Simulation summary

When SiSbH (P-3m1) is calculated with r2SCAN+D4, the unit cell volume is 138.3 Å³ and the number of formula units Z is 2.

We ran DFT (LDA) on KRbAsOF5 (Imm2) and found that its cell volume V (Z = 2) is 266.0 Å³ and its volume per atom is 14.78 Å³.

We ran DFT (r2SCAN) on Hf2TiGe2 (P4/mbm) and found that its volume of the unit cell (Z = 2) is 179.7 Å³ and its volume per atom is 17.97 Å³.

We ran TM on delta-Pd2Al3 (P-3m1) and found that its volume of the unit cell (5 atoms) is 78.81 Å³ and its volume per atom is 15.76 Å³.